Computed values

Calculations on a EuCuTeF(101) slab [P4/nmm] (top layer Te, then CuF) with r²SCAN yield a Δz of surface Te (positive away from the slab center) of 0.14 Å.
With r²SCAN, we obtain for a Mg₈Ir₂Au(112) slab [C2/m] (top layer Mg, then Mg₆Ir₂Au) a Δz of surface Mg (positive away from the slab center) of -0.25 Å.
With r²SCAN, we obtain for an indium titanate(001) slab [Pnma] (top layer O, then O and Ti) a Δz of surface O (positive away from the slab center) of -0.15 Å.
With r²SCAN, we obtain for an iridium(IV) fluoride(110) slab [Fdd2] (top layer half a layer of F, then half a layer of F and F) a Δz of surface F (positive away from the slab center) of -0.06 Å.
Calculations on the (010) surface of Zr5Sb3 [Pnma] (ending in Sb over Zr) with r²SCAN yield a Δz of surface Sb (positive away from the slab center) of -0.13 Å.
With r2SCAN+rVV10, we obtain for a thallium antimony ditelluride(101̄4) slab [R3̄m] (top layer Te, then TlSb) a Δz of surface Te (positive away from the slab center) of -0.04 Å.
With r²SCAN, we obtain for the (01-1) surface of Gd2Si2O7 [P-1] (ending in O over O and GdO) a Δz of surface O (positive away from the slab center) of -0.02 Å.
With r²SCAN, we obtain for a η-Cu₂In(112̄3) slab (top layer half a layer of CuIn, then Cu) a Δz of surface Cu (positive away from the slab center) of -0.80 Å and a Δz of surface In (positive away from the slab center) of -0.31 Å.
Calculations on the (010) surface of AgRhF6 [P-1] (ending in F over 2 F) with r²SCAN yield a Δz of surface F (positive away from the slab center) of 0.01 Å.
Calculations on an alpha-germanium(II) selenide(001) slab (top layer Ge, then Se) with r2SCAN+rVV10 yield a Δz of surface Ge (positive away from the slab center) of -0.56 Å.
Calculations on a MoPt₂(011) slab [Immm] (top layer Pt, then Mo) with r²SCAN yield a Δz of surface Pt (positive away from the slab center) of -0.06 Å.
With r²SCAN, we obtain for a Mg₅Si₂O₈F₂(100) slab [P2₁/c] (top layer Mg, then F) a Δz of surface Mg (positive away from the slab center) of -0.24 Å.
Calculations on a ZnBeSe₂(110) slab [Pmc2₁] (top layer ZnBeSe₂, then ZnBeSe₂) with r²SCAN yield a Δz of surface Be (positive away from the slab center) of -0.56 Å and a Δz of surface Zn (positive away from the slab center) of -0.48 Å.
With r²SCAN, we obtain for a ZnNi₂O₄(101) slab [I4₁/a] (top layer half a layer of Ni, then Zn) a Δz of surface Ni (positive away from the slab center) of -0.04 Å.
Calculations on a K₂SnCl₄·H₂O(001) slab [Pnma] (top layer 2 Cl, then 2 K) with r²SCAN yield a Δz of surface Cl (positive away from the slab center) of -0.01 Å.
Calculations on the (100) surface of ErNiSn [Pnma] (ending in Er over NiSn) with r²SCAN yield a Δz of surface Er (positive away from the slab center) of -0.28 Å.
With r²SCAN, we obtain for the (100) surface of BiCuPtS3 [P212121] (ending in Bi over Cu, 3 S, Bi, 2 Pt, Cu and 3 S) a Δz of surface Bi (positive away from the slab center) of -0.21 Å.
Calculations on the (001) surface of LaAu2Si2 [I4/mmm] (ending in half a plane of La over Si) with r²SCAN yield a Δz of surface La (positive away from the slab center) of -0.35 Å.
Calculations on the (01-1) surface of Ca2Fe3O8 [P-1] (ending in O over O and Ca) with r2SCAN+U yield a Δz of surface O (positive away from the slab center) of -0.13 Å.
With r²SCAN, we obtain for a URh₂Ge₂(103) slab [I4/mmm] (top layer Rh, then Ge) a Δz of surface Rh (positive away from the slab center) of -0.68 Å.
Calculations on the (001) surface of GeV2O6 [P-1] (ending in O over V) with r²SCAN yield a Δz of surface O (positive away from the slab center) of -0.01 Å.
With r²SCAN, we obtain for a magnesium hafnate(112̄0) slab [R3c] (top layer half a layer of O, then O, half a layer of O and Mg₂Hf₂) a Δz of surface O (positive away from the slab center) of -0.95 Å.
With r2SCAN+rVV10, we obtain for the (100) surface of Cs2Ge2Se5 [C2/c] (ending in Se over Se and Cs) a Δz of surface Se (positive away from the slab center) of 0.01 Å.
With r²SCAN, we obtain for an YCuS₂(001) slab [P2₁2₁2₁] (top layer S, then YCu) a Δz of surface S (positive away from the slab center) of 0.02 Å.